First-principles data

compound & symmetry & case & theory & remark & result \\
\hline
Hf2ZrS4Te2 & P-3m1 & - & LDA & - & density of states within about 0.2 eV of the Fermi level 0.257 states/eV per atom \\
trigonal NiN8H12O6 & P-3c1 & - & HSE06 & - & electronic permittivity 2.66; refractive index 1.63; birefringence 0.104; reflectance below the gap 0.058; electronic polarisability 17.6 Å³ per formula unit \\
cubic Cd3BeS4 & P-43m & selenium replacing sulfur, 1 in 16 & PBEsol & - & substitution energy 0.29 eV \\
rhombohedral Pb2TlLiBr6 & R3 & - & r²SCAN+rVV10 & - & electrons per atom (filled shells, Tl 6s) 2.0; band centre from the valence band top (filled shells, Tl 6s) -3.52 eV; electrons per atom (filled shells, Tl 6p) 0.8; electrons per atom (filled shells, Pb 6s) 2.0; band centre from the valence band top (filled shells, Pb 6s) -6.69 eV; electrons per atom (filled shells, Pb 6p) 1.4 \\
4H-SiC & - & pair made of an interstitial fluorine atom and interstitial carbon & HSE06 & the host may rearrange around C_i–F_i(+1) & net spin moment (charge +1) 0 μB \\
RbCaTiF6 & Imma & - & r²SCAN+U & - & electron mass (along a) 4.1 m_e \\
rhombohedral ScNb3P6O24 & R3 & - & r²SCAN & signs depend on the cell's orientation & piezoelectric stress coefficient (e11) -0.04 C/m²; piezoelectric stress coefficient (e14) 0.06 C/m²; piezoelectric stress coefficient (e15) 0.02 C/m²; piezoelectric stress coefficient (e22) 0.05 C/m²; piezoelectric stress coefficient (e31) 0.08 C/m²; piezoelectric stress coefficient (e33) -0.03 C/m² \\
α-Y2NCl3 & - & - & r²SCAN & - & shear modulus 29.6 GPa; Young's modulus 76.9 GPa; Poisson ratio 0.30; density 3.77 g/cm³; hydrostatic bulk modulus 64.2 GPa; universal anisotropy index 1.0 \\
trigonal GaZn7Ag4 & P-3m1 & - & r²SCAN & - & reflectance (450 nm) 80 %; reflectance (550 nm) 82 %; reflectance (633 nm) 83 %; reflectance (650 nm) 83 % \\
hexagonal BiZn3Sr3 & P6_3/m & - & r²SCAN & - & states at the Fermi level per eV per atom of its element (Sr 4d) 0.49; states at the Fermi level per eV per atom of its element (Zn 3d) 0.006; states at the Fermi level per eV per atom of its element (Bi 6s) 0.015; states at the Fermi level per eV per atom of its element (Bi 6p) 0.076 \\
hexagonal Ni9SrP5 & P6_3/mmc & - & r²SCAN & - & bulk modulus 172 GPa \\
langbeinite-type Be3Ca2Cs2F12 & - & - & r²SCAN & - & r2SCAN gap without the coupling 8.09 eV \\